When SrFeCoP2 [I-4m2] is calculated with MACE-MPA-0 (machine-learned potential), the E<sub>f</sub> is -0.84 eV/atom.